DFT results

1. tetragonal intermetallic Mg₆AuPd (space group P4/mmm): EAM (force field) volume of the unit cell 163.3 Å³, number of formula units Z 1, volume per atom 20.41 Å³
2. trigonal scandium manganese antimonide (ScMn₂Sb₂) (space group P3̄m1): PET-OMat-S (machine-learned potential) unit cell volume (Z = 1) 113.0 Å³
3. trigonal intermetallic Au₂CuAl₃ (space group P3̄m1): vdW-DF cell volume (6 atoms) 102.4 Å³, volume per atom 17.07 Å³
4. orthorhombic indium gallium phosphide (InGaP₂) (space group Pmc2₁): r²SCAN cell volume 182.8 Å³, number of atoms in the cell 8
5. tetragonal barium aluminum hafnium oxide (BaAl₂HfO₆) (space group I4̄2m): revTPSS unit cell volume (Z = 2) 214.5 Å³
6. orthorhombic silver gold scandium oxide (Ag₂Au₃Sc₅O₁₀) (space group Cmcm): r²SCAN conventional cell volume (Z = 4) 1103 Å³, volume per atom 13.79 Å³
7. tetragonal niobium germanide (Nb₇Ge) (space group I4/mmm): MACE-MPA-0 (machine-learned potential) unit cell volume (16 atoms) 282.6 Å³
8. PuGa2 (space group Fd-3m): r²SCAN cell volume (Z = 8) 469.1 Å³
9. orthorhombic scandium lead niobium oxide (ScPb₂NbO₆) (space group Amm2): r²SCAN volume of the unit cell 279.4 Å³, number of atoms in the cell 20, volume per atom 13.97 Å³
10. monoclinic SbGaAs₂ (space group Pm): PET-OMAD-S (machine-learned potential) cell volume V (Z = 4) 426.2 Å³, volume per atom 26.64 Å³
11. triclinic Fe₂CoBO₅ (space group P1̄): PBE+U cell volume V 203.2 Å³, number of atoms in the cell 18, volume per atom 11.29 Å³
12. tetragonal intermetallic SrPt₃Ga₄ (space group P4/mmm): r²SCAN unit cell volume 152.7 Å³, number of atoms in the cell 8
13. trigonal BaZrP₂O₈ (space group P3̄m1): HSE conventional cell volume (Z = 1) 182.3 Å³, volume per atom 15.19 Å³
14. tetragonal BaSr₃Sb₂O (space group I4mm): SevenNet-l3i5 (machine-learned potential) cell volume 454.5 Å³, number of atoms in the cell 14
15. trigonal SrMgS₂O₈ (space group P3̄m1): GGA-PBEsol volume of the unit cell 157.1 Å³, number of formula units Z 1
16. monoclinic BaBiTe₂F (space group C2/m): rVV10 unit cell volume 656.9 Å³, number of atoms in the cell 20